Q: What does r²SCAN, for one domain at 0 K give for TaNaO₃ in No. 161?
A: The magnitude of the longitudinal piezoelectric coefficient d33 along c is 24.7 pC/N.